Simulation summary

- Au12Ca2Cu5 (R-3m): r²SCAN calcium electric field gradient (Vzz) 2.05 ×10²¹ V/m², asymmetry parameter of the electric field gradient at Ca 0.00, absolute value of the nuclear quadrupole coupling constant of calcium 2.02 MHz, highest NQR transition frequency for Ca 0.433 MHz
- Ba3MgTe2O9 (P-3m1): r²SCAN V/N 14.3 Å^3/atom
- As3Ga6NP2 (C2), neutral As_i defect, 36-atom supercell: vdW-DF-C09 (remark: doubtful) net spin magnetic moment per cell 0.319 μ_B, largest local spin magnetic moment μ_spin 0.101 μ_B
- W (Pm-3n), dilute Si solute: r²SCAN (remark: it replaces W) impurity solution energy relative to its pure element 0.14 eV, ΔV on adding the solute -4.6 Å³ per solute atom
- Rb2Cd2PoO6 (C2/m): HSE calculated direct gap Eg^dir 2.47 eV, calculated band gap with SOC 2.48 eV, calculated minimum direct band gap with spin-orbit coupling 2.50 eV
- W2Fe3Si (P63/mmc): r²SCAN elastic constant C11 440 GPa, elastic constant C12 152 GPa, elastic constant C13 132 GPa, elastic constant C33 425 GPa, elastic constant C44 121 GPa
- AuO (C2/c), at 600 K: r²SCAN cubic anharmonicity of the forces at classical thermal amplitudes as a percentage of the harmonic term 21, percent of heat-carrying phonon scattering due to four-phonon processes 15, percentage contribution of tunneling to thermal conductivity 3
- HgMn3STe3 (Amm2), keeping the HgZn3STe3 lattice: GGA-PBEsol lowest optical phonon frequency at Γ (imaginary shown as negative) 17.25 cm^-1